First-principles data

NaNO (space group P21/c) by DFT-r2SCAN → unit-cell volume (24 atoms) 277.2 Å³, volume per atom 11.55 Å³
lithium calcium antimonide LiCaSb (space group Pnma, orthorhombic) by DFT (LDA) → conventional cell volume (Z = 4) 272.2 Å³
ZrAu2 (space group I4/mmm) by DFT-PBEsol → volume of the conventional unit cell 109.5 Å³, number of atoms in the cell 6
Cu₂CaSr₂TlO₇ (space group P4/mmm, tetragonal) by DFT-r2SCAN → unit cell volume (13 atoms) 169.3 Å³
Ir-Ag-Cu-Al compound IrAgCuAl (space group F4̄3m, cubic) by PET-OMat-S (machine-learned potential) → unit cell volume (16 atoms) 229.1 Å³
RbMgAsCl6 (space group P312) by r2SCAN+rVV10 → unit cell volume (Z = 1) 261.7 Å³, volume per atom 29.08 Å³
lanthanum aluminum silicide LaAl₂Si₂ (space group P3̄m1, trigonal) by DFT-PBEsol → volume of the conventional unit cell (Z = 1) 106.3 Å³
cubic antiperovskite Ca3GeO (space group Pm-3m) by DFT-r2SCAN → unit-cell volume 104.9 Å³, number of formula units Z 1
Ti-Zn-Cd compound TiZnCd₂ (space group P4/mmm, tetragonal) by TM → volume of the conventional unit cell (4 atoms) 70.26 Å³
Rh-Sn-Bi compound Rh₂SnBi (space group P6̄m2, hexagonal) by DFT-r2SCAN → unit cell volume 80.04 Å³, number of formula units Z 1
MgGeS₃ (space group C2/m, monoclinic) by r2SCAN+rVV10 → unit cell volume 438.8 Å³, number of atoms in the cell 20
lithium tin oxide LiSnO₃ (space group P4mm, tetragonal) by DFT-PBE → cell volume V (5 atoms) 69.78 Å³, volume per atom 13.96 Å³
In₂CuPS₂ (space group I4̄m2, tetragonal) by DFT-r2SCAN → volume of the unit cell 272.5 Å³, number of formula units Z 2
indium selenide In₃Se₄ (space group R3̄m, rhombohedral) by r2SCAN+rVV10 → unit-cell volume (hexagonal axes) 602.1 Å³, number of formula units Z 3
Pd-Ga compound Pd₂Ga₃ (space group P6₃/mmc, hexagonal) by DFT-HSE06 → unit cell volume 171.5 Å³, number of formula units Z 2
Co5V2O8(OH)4 (space group C2/m) by r2SCAN+U → cell volume V (46 atoms) 450.3 Å³, volume per atom 9.790 Å³
barium magnesium arsenide BaMg₂As₂ (space group I4/mmm, tetragonal) by PET-MAD-S 1.6 (machine-learned potential) → unit cell volume 259.8 Å³, number of formula units Z 2
scandium indium nitride ScInN₂ (space group P4/mmm, tetragonal) by DFT-r2SCAN → volume of the conventional unit cell (4 atoms) 48.48 Å³
Cd6S3SeTe2 (space group P3m1) by DFT-PBEsol → unit-cell volume (Z = 1) 335.1 Å³, volume per atom 27.92 Å³
Zr-Rh-Pd compound Zr₄Rh₃Pd (space group Pm, monoclinic) by DFT-r2SCAN → cell volume 146.5 Å³, number of atoms in the cell 8
barium iron platinum phosphide BaFePtP₂ (space group F222, orthorhombic) by DFT-HSE06 → volume of the conventional unit cell (20 atoms) 406.6 Å³
Zr2Pd3NiAl2 (space group P3m1) by MACE-MPA-0 (machine-learned potential) → cell volume V (8 atoms) 134.2 Å³, volume per atom 16.77 Å³
Na₃BSe₂S (space group Cc, monoclinic) by PET-OMat-S (machine-learned potential) → cell volume 661.6 Å³, number of atoms in the cell 28, volume per atom 23.63 Å³
Pd-Au-Ag-In compound Pd₂AuAg₂In₂ (space group C2/m, monoclinic) by MACE-MPA-0 (machine-learned potential) → unit cell volume 257.2 Å³, number of formula units Z 2, volume per atom 18.37 Å³